[DFT (r2SCAN)] CuAgO3 (C2): volume of the conventional unit cell = 224.2 Å³, number of atoms in the cell = 20
[r²SCAN+D3(BJ)] CIN (R3m): volume of the conventional unit cell (hexagonal axes, 9 atoms) = 230.9 Å³
[TPSS] Sc6O (P-31m): volume of the conventional unit cell (Z = 1) = 144.5 Å³
[DFT (r2SCAN)] Zn4GeO6 (P3): volume of the conventional unit cell (Z = 1) = 143.9 Å³
[hybrid DFT (HSE06)] CuGeBiTe (R3m): volume of the conventional unit cell (hexagonal axes, 12 atoms) = 345.8 Å³
[DFT (PBE)] CaCoSi (P4/nmm): volume of the conventional unit cell (6 atoms) = 113.3 Å³
[DFT (PBE)] ZrSiO4 (P2_12_12): volume of the conventional unit cell (12 atoms) = 123.5 Å³, volume per atom = 10.29 Å³
[r²SCANh] CoGa35N36 (P3m1): volume of the conventional unit cell = 812.2 Å³, number of atoms in the cell = 72
[r²SCAN+rVV10] gray As (R-3m): volume of the conventional unit cell (hexagonal axes, 6 atoms) = 131.6 Å³
[HSEsol+SOC] TiNbWAl (I-4m2): volume of the conventional unit cell = 127.9 Å³, number of atoms in the cell = 8, volume per atom = 15.99 Å³
[SevenNet-l3i5 (machine-learned potential)] LaLuAl2O6 (R32): volume of the conventional unit cell (hexagonal axes) = 319.4 Å³, number of atoms in the cell = 30
[DFT (r2SCAN)] Sc16SeS (P-62m): volume of the conventional unit cell = 416.2 Å³, number of formula units Z = 1
[MEAM (force field)] Mn (Fm-3m): volume of the conventional unit cell = 50.07 Å³, number of atoms in the cell = 4
[DFT (r2SCAN)] CsIrTe2 (P63/mmc): volume of the conventional unit cell = 247.5 Å³, number of atoms in the cell = 8
[DFT (r2SCAN)] BiZrO4 (P-1): volume of the conventional unit cell = 318.5 Å³, number of formula units Z = 4
[DFT (r2SCAN)] ZrAgIn2 (P4/mmm): volume of the conventional unit cell = 83.07 Å³, number of atoms in the cell = 4